DFT results

[r²SCAN] sodium magnesium trifluoride (I4/mcm): net moment = 0.00 μB/formula unit
[r2SCAN+rVV10] CsV2HS2 (Cmcm): net magnetisation per formula unit = 0.00 Bohr magnetons
[PBEsol] Co3LaB (Pm-3m): magnetic moment = 0.46 μB per formula unit
[r2SCAN+U+rVV10] K2HgMnCl6 (P-1): total magnetic moment = 0.00 μB/formula unit